compound  symmetry  functional  remark  bulk modulus [GPa]
sulvanite Cu3NbSe4  -  r²SCAN  -  38
CrNb2Mo2O14  Cm  r2SCAN+rVV10  -  77
Al2 Ca1 O7 Sb2  R32, No. 155  r²SCAN  -  68
Ga1 La5 Te4  I4/m, No. 87  r2SCAN+rVV10  -  57
LaRhPdSn2  P4/nmm  r²SCAN  -  109
ordered In1.5Al0.5O3  Pna21, No. 33  r²SCAN  -  149
Ba1 Pd1 Te1  P-6m2, No. 187  r2SCAN+rVV10  -  58
Co9 Ti1 V1 W1  R3m, No. 160  PET-OMat-S (machine-learned potential)  -  211
As3 Ga2 In4 Sb3  P-4m2, No. 115  GGA-PBEsol  -  51
Al5 As1 Ru6  Immm, No. 71  r²SCAN  -  226
Fe5 Mn1 Ta6  Immm, No. 71  r²SCAN  -  219
Al7 Pd16 Y6  Fm-3m, No. 225  r²SCAN  -  122
Mo6Al7  R-3m  EAM (force field)  doubtful: it relaxed to a cell whose proportions differ from the given one's by over 8%  166
Ba1 Cl6 Pd1  R-3, No. 148  r²SCAN  -  23
Ba2Sr2CaTi5O15  Pm  r²SCAN  -  131
Al10 Nb1 W1  P312, No. 149  PET-OMat-S (machine-learned potential)  -  110
Ti2AuNiAl2  P-6m2  GGA-PBEsol  -  145
Mo1 Ni1 Ti2  P4/mmm, No. 123  r²SCAN  -  171
Ba2 O9 V3  P21, No. 4  r2SCAN+U  -  54
Pt1 Rh1 Sn2 Sr1  P4/nmm, No. 129  r²SCAN  -  100
Fe4 Pd1 Re3  P-6m2, No. 187  r²SCAN  -  216
Al8 Mn4 Y1  I4/mmm, No. 139  r²SCAN  -  96
Cu1 La2 Sb1 Se5  Pnma, No. 62  r2SCAN+rVV10  -  57
Rh2GeAs  Pmc21  r²SCAN  -  178